Computed values

## film of Ir (110) [Fm3̄m] on Pd₃S (001) [Cmcm]
r2SCAN+rVV10 results
work of separation: 3.94 J/m²
shortest distance across: 2.64 Å
contact potential: 0.828 eV

## I4/mmm Cs2HgO2(001) on R-3m Ge4As2Te7(0001)
r2SCAN+rVV10 results
work of separation: 0.24 J/m²
shortest distance across: 3.83 Å
interface dipole: -1.71 eV

## film of SrMoO₄ (001) [I4₁/a] on LaN (100) [Fm3̄m]
r2SCAN+rVV10 results
work of separation: 0.79 J/m²
shortest distance across: 2.56 Å
interface dipole: 0.53 eV

## film of Zn₂V₂O₇ (021) [C2/m] on Sr₂Ge (001) [Pnma]
r2SCAN+rVV10 results
work of separation: 1.73 J/m²
shortest distance across: 1.95 Å
interface dipole: 3.07 eV

## Re (0001) on a Ni₂Si (100) (Co2Si type) substrate
r2SCAN+rVV10 results
work of separation: 4.37 J/m²
work of adhesion (at most twice the metal's surface energy): 4.37 J/m²
contact angle: 69 degrees
spacing: 1.79 Å

## Fm-3m NbN(100) on F-43m GaP(110)
r2SCAN+rVV10 results
remark: this method failed a lab check: work of separation
work of separation: 1.21 J/m²

## film of CoSi₂ (110) [Fm3̄m] on CaHI (001) [P4/nmm]
r2SCAN+rVV10 results
remark: this method failed a lab check: work of separation
work of separation: 0.28 J/m²

## film of ZrO₂ (001) [P4₂/nmc] on Sr₂TiO₄ (001) [I4/mmm]
r2SCAN+rVV10 results
work of separation: 0.93 J/m²
shortest distance across: 1.92 Å
interface dipole: 2.58 eV

## Ag (111) on a TaC (110) (rock salt type) substrate
r2SCAN+rVV10 results
work of separation: 2.70 J/m²
work of adhesion (at most twice the metal's surface energy): 2.48 J/m²
contact angle: 0 degrees
spacing: 2.25 Å

## Al₃Sc (111) on a SrO-terminated SrTiO₃ (001) (cubic perovskite type) substrate
r2SCAN+rVV10 results
remark: this method failed its lab check
work of separation: 0.90 J/m²
work of adhesion (at most twice the metal's surface energy): 0.90 J/m²
contact angle: 113 degrees

## I-42d CuGaSe2(101) on I-42d CuInS2(101), fit 2
r2SCAN+rVV10 results
work of separation: 1.41 J/m²
shortest distance across: 2.25 Å
interface dipole: -0.22 eV

## film of LiRhO₂ (0001) [R3̄m] on MoS₂ (0001) [R3m]
r2SCAN+rVV10 results
work of separation: 0.532 J/m²
shortest distance across: 2.71 Å
interface dipole: -1.57 eV

## Zr (0001) on a Sr-terminated SrHfO₃ (010) (orthorhombic perovskite type) substrate
r2SCAN+rVV10 results
remark: this method failed a lab check: a work of adhesion's change between two substrates
work of separation: 1.59 J/m²
work of adhesion (at most twice the metal's surface energy): 1.59 J/m²
contact angle: 101 degrees

## I4/mmm MoSi2(001) on Ia-3 La2O3(110)
r2SCAN+rVV10 results
remark: this method failed a lab check: work of separation
work of separation: 1.57 J/m²

## film of Ni₃Si (111) [Pm3̄m] on RbDyS₂ (0001) [R3̄m]
r2SCAN+rVV10 results
remark: this method failed a lab check: work of separation
work of separation: 0.452 J/m²

## TiAl (101) on a Si₃N₄ (0001) (α-silicon nitride structure) substrate
r2SCAN+rVV10 results
remark: this method failed its lab check
work of separation: 2.51 J/m²
work of adhesion (at most twice the metal's surface energy): 2.51 J/m²
contact angle: 77 degrees

## film of C (0001) [P6₃/mmc] on ScAlN₂ (010) [Pmc2₁] [wurtzite (10-10)]
r2SCAN+rVV10 results
remark: this method failed a lab check: work of separation
work of separation: 0.55 J/m²

## P6/mmm YSi2(11-20) on Im-3m Ta(111)
r2SCAN+rVV10 results
work of separation: 3.32 J/m²
shortest distance across: 2.63 Å
contact potential: -0.09 eV

## film of PbZrO₃ (001) [Pbam] on Rh₂S₃ (100) [Pbcn]
r2SCAN+rVV10 results
work of separation: 1.04 J/m²
shortest distance across: 2.19 Å
interface dipole: -1.59 eV

## film of HoAs (100) [Fm3̄m] on BaSrTi₂O₆ (110) [I4mm] [perovskite (100)]
r2SCAN+rVV10 results
remark: this method failed a lab check: work of separation
work of separation: 2.03 J/m²

## Sc (0001) on a CaF₂ (110) (fluorite type) substrate
r2SCAN+rVV10 results
remark: this method failed a lab check: a work of adhesion's change between two substrates
work of separation: 0.97 J/m²
work of adhesion (at most twice the metal's surface energy): 0.97 J/m²
contact angle: 111 degrees

## film of Ta₂B (211) [I4/mcm] on Ni₃P (100) [I4̄]
r2SCAN+rVV10 results
work of separation: 5.02 J/m²
shortest distance across: 1.92 Å
contact potential: -0.11 eV

## I4mm Pb2ZrTiO6(110) [perovskite (100)] on R-3 CaSnO3(01-12)
r2SCAN+rVV10 results
work of separation: 2.55 J/m²
shortest distance across: 1.93 Å
interface dipole: 0.351 eV

## film of TmMg (100) [Pm3̄m] on Ag (100) [Fm3̄m]
r2SCAN+rVV10 results
work of separation: 2.36 J/m²
shortest distance across: 2.70 Å
contact potential: -1.20 eV

## Ag(001) on Ca-ended CaSnO3(010) (orthorhombic perovskite structure)
r2SCAN+rVV10 results
remark: this method failed a lab check: a work of adhesion's change between two substrates
work of separation: 0.75 J/m²
work of adhesion (at most twice the metal's surface energy): 0.75 J/m²
contact angle: 115 degrees

## film of NiBr₂ (0001) [R3̄m] on BeSe (111)A [F4̄3m]
r2SCAN+rVV10 results
work of separation: 0.30 J/m²
shortest distance across: 3.20 Å
interface dipole: -0.28 eV

## film of ScNi₂ (111) [Fd3̄m] on CuTe (001) [Pmmn]
r2SCAN+rVV10 results
work of separation: 1.88 J/m²
shortest distance across: 2.42 Å
contact potential: -2.03 eV

## film of Cu (111) [Fm3̄m] on TiN (100) [Fm3̄m]
r2SCAN+rVV10 results
work of separation: 1.80 J/m²
shortest distance across: 2.15 Å
contact potential: 2.15 eV

## film of Rh (100) [Fm3̄m] on TiCoSb (100) [F4̄3m]
r2SCAN+rVV10 results
remark: this method failed a lab check: work of separation
work of separation: 4.29 J/m²

## Fm-3m CoSi2(111) on Fm-3m CeO2(111)
r2SCAN+rVV10 results
remark: this method failed a lab check: work of separation
work of separation: 2.83 J/m²

## film of ZnO (112̄0) [P6₃mc] on InGa₃N₄ (010) [Cm] [wurtzite (11-20)]
r2SCAN+rVV10 results
work of separation: 3.18 J/m²
shortest distance across: 1.94 Å
interface dipole: 0.0629 eV

## Pnma TiSi(210) on P6/mmm YB2(10-11)
r2SCAN+rVV10 results
work of separation: 2.25 J/m²
shortest distance across: 2.06 Å
contact potential: 1.18 eV